* Mn₂SbAs in P6̄m2: r2SCAN worst-axis ρ0λ 15.3 ×10⁻¹⁶ Ω m², charge-current spin polarization Pj 52 %
* Th₂N₂S in P3̄m1, at a temperature of 300 K: r2SCAN phonon thermal conductivity 17 W m⁻¹ K⁻¹, isotopically pure κph 17 W m⁻¹ K⁻¹, lattice contribution to the thermal conductivity with 100 nm grains 8.8 W m⁻¹ K⁻¹, thermal diffusivity of the lattice 9.4 mm²/s, CV/V 1.81 MJ/(m³ K), heat-capacity-weighted phonon–phonon linewidth in per cent of frequency 0.75
* CaCu₂Ga₂ in I4/mmm: r2SCAN number of electrons in occupied 3d states per Cu atom 9.7, occupied Cu 3d band center relative to the Fermi level -3.29 eV, number of electrons in occupied 4s states per Ga atom 1.4, occupied Ga 4s band center relative to the Fermi level -6.51 eV, number of electrons in occupied 4p states per Ga atom 2.8, occupied Ga 4p band center relative to the Fermi level -2.60 eV
* Ni3Pt in Cmcm: r2SCAN K0 213 GPa
* C₁₄H₁₃F₃O₅ in P1̄: r2SCAN+rVV10 mean net atomic charge of C from Bader analysis 0.46 e, mean net atomic charge of H from Bader analysis 0.11 e, mean net atomic charge of O from Bader analysis -1.16 e, mean net atomic charge of F from Bader analysis -0.68 e
* Cu5Cr2O10 in P-1: Boltzmann equation in r2SCAN+U (remark: without scattering by spins) ratio of κph along the most conductive direction to that along the least conductive (300 K, Boltzmann equation, r²SCAN+U) 1.86, lowest directional κL at 300 K (r2SCAN+U, phonon BTE) 2.11 W m⁻¹ K⁻¹, average lattice thermal conductivity at 300 K from the Boltzmann transport equation with r2SCAN+U 2.77 W m⁻¹ K⁻¹, r2SCAN+U direction-averaged lattice thermal conductivity κL for 50 nm grains at 300 K 1.8 W m⁻¹ K⁻¹
* Ba₄OF₆ in P4₂/nmc: r2SCAN mass density 4.76 g/cm^3, E_hull (compound itself excluded from the hull) 25 meV per atom, crystal binding energy relative to isolated atoms 5.38 eV/atom
* FeRh₃Al₂ in P4/mmm, uniaxial strain ε = +3% along [100]: HISS magnetic moment per atom 0.71 μ_B/atom
* ZnGa₂Te₃S in P1: r2SCAN+rVV10 electron DOS effective mass 0.24 m_0, effective conduction band density of states (300 K) 2.9e+18 per cm³, CB1–CB2 separation 0.69 eV, hole eff. mass 0.50 m_0, effective hole mass for density of states calculations 1.4 m_0, valence-band effective DOS at 300 K 4.1e+19 per cm³
* ZnBe₂Si₃N₆ in C2: r2SCAN elastic shear modulus 161 GPa, Young modulus 391 GPa
* AgInGeS₄ in I4̄: r2SCAN shifted to the HSE06 gap ordinary refractive index at 589 nm 2.62, c-axis refractive index at 589 nm 2.57
* BaCu₂O₄ in I4₁/a: r2SCAN elastic stiffness constant C11 146 GPa, elastic stiffness constant C12 80.0 GPa, elastic stiffness constant C13 89.4 GPa, elastic stiffness constant C33 271 GPa, elastic stiffness constant C44 29.5 GPa, elastic stiffness constant C66 24.9 GPa
* Sn3Te2Se in C2/c: r2SCAN+rVV10 K0 48 GPa
* Sr₂Cu in Fm3̄m: PBEsol atomic volume 35.0 Å3/atom
* Ca₂(O₂)Br₂ in C2/m: r2SCAN+rVV10 shifted to the HSE06 gap long-wavelength limit of the optical refractive index n∞ 1.76, optical dielectric constant 3.09, index of refraction n for 589 nm light 1.78, optical anisotropy Δn in the long-wavelength limit 0.098, birefringence at a wavelength of 589 nm 0.102, constringence 44
* Cs₃AgF₇ in P4/mbm: HSE06 theoretical bandgap energy 1.09 eV
* Tc(HF₂)F₄ in P1̄: r2SCAN+rVV10 mean Tc spin magnetic moment including the spin polarization it induces 2 μB
* CdZnTe₂ (102) surface in I4̄2d: the study of adsorption in HSE06+D4 (starting from r2SCAN+rVV10's structures) adsorption energy of oxygen from HSE06 with the D4 dispersion correction 2.00 eV, adsorption energy of sulfur from HSE06 with the D4 dispersion correction 0.57 eV, E_ads(O) − E_ads(S) (HSE06+D4) 1.43 eV
* InAlTe₃ in Cc, In antisite on the Al site (In_Al), at the defect's most favorable μ limit: r2SCAN+rVV10 with HSE06 band edges defect formation energy ΔHD,q (q = 0, EF = EV) 0.04 eV, defect formation energy ΔHD,q (q = -2, EF = EV) 4.04 eV
* Mg₃Au in P6₃cm: r2SCAN elongation of the equilibrium crystal habit 1.06, flatness of the minimum-surface-energy crystal shape 1, area-weighted mean surface energy from the Wulff construction 0.99 J/m2, 5 nm particle formation energy -0.288 eV/atom, sphericity (Wulff construction) 0.98
* zinc-blende SiGe, F–B defect pair (Fᵢ–B_Si), ordered mixed crystal: HSE06 (remark: B_Si–F_i(0) can rearrange into a lower defect; B_Si–F_i can rearrange into a lower defect; B_Si(-1) can rearrange into a lower defect; F_i(+1) can rearrange into a lower defect; F_i can rearrange into a lower defect) pair binding energy for (B_Si–Fᵢ)× formed from B_Si′ + Fᵢ• (positive means attraction) 0.51 eV
* CsHg₅Cl₁₁ in C2/m: r2SCAN+rVV10 E above hull 0.0 meV per atom, crystal binding energy relative to isolated atoms 2.16 eV/atom, mass density 5.38 g/cm^3, formation energy with SOC -1.042 eV/atom
* AuCu3Sn4 in P-3m1, -1% uniaxial strain along [11-20]: r2SCAN average transverse strain 0.380 %
* La3Ni8Cu in R3m: r2SCAN electric field gradient Vzz at Cu -1.38 ×10²¹ V/m², quadrupole asymmetry parameter for copper 0.00, absolute value of the nuclear quadrupole coupling constant of copper 7.32 MHz, position of the highest-frequency peak in the copper NQR spectrum 3.66 MHz
* TlCuAsSe₃ in P2₁/m: r2SCAN+rVV10 interband ε2 at 3 eV 18, interband ε2 at 5 eV 7.1
* AgLaSn in I4/mmm: MS-PBEl theoretical bandgap energy 0.00 eV
* Cs₂SrPu₃O₁₂ in P1̄: r2SCAN+U electric field gradient Vzz at Cs 7.79 ×10²¹ V/m², quadrupole asymmetry parameter for cesium 0.83, absolute value of the nuclear quadrupole coupling constant of cesium 0.646 MHz, position of the highest-frequency peak in the cesium NQR spectrum 0.128 MHz, electric field gradient Vzz at Sr 3.43 ×10²¹ V/m², quadrupole asymmetry parameter for strontium 0.82
* Ca₃HfTa₃N₈ in R3̄m: r2SCAN lightness (L*) 56, CIELAB a* -1, CIELAB b* -14, CIE 1976 a,b chroma 14
* Tl₂HgPdCl₆ in C2/m: r2SCAN+rVV10 shifted to the HSE06 gap long-wavelength limit of the optical refractive index n∞ 2.07, optical dielectric constant 4.30, index of refraction n for 589 nm light 2.18, optical anisotropy Δn in the long-wavelength limit 0.068, birefringence at a wavelength of 589 nm 0.090, constringence 10
* Cs₂RbInF₄ in P2/m: PET-MAD-S 1.6+D3(BJ) (machine-learned potential) softest optical mode frequency at q = 0 (negative if unstable) -102.6 cm^-1
* Ca2CuF8 in C2/m: r2SCAN electron DOS effective mass 11 m_0, effective conduction band density of states (300 K) 8.5e+20 per cm³, energy distance to the next-lowest conduction band with the same spin orientation 0.58 eV, hole eff. mass 8.6 m_0, effective hole mass for density of states calculations 17 m_0, valence-band effective DOS at 300 K 1.7e+21 per cm³
* BaZn₃Ge₂ in C2/m: HSE06 theoretical bandgap energy 0.00 eV